Simulation summary

r²SCAN+rVV10 run on Rb2SnBr4 (space group Cmmm) finished: electron effective mass = 0.84 m_0